Simulation summary

* PtSbAs (P213), temperature: 900, bands: hse06, carriers: holes, doping: 19: r²SCAN's bands fitted to HSE06's (with spin-orbit coupling) band gap used in the calculation (HSE06 with spin-orbit coupling) 0.36 eV
* NaSb₃O₄Cl₂ (#38): r²SCAN's bands fitted to HSE06's (with spin-orbit coupling) band gap used in the calculation (HSE06 with spin-orbit coupling) 2.79 eV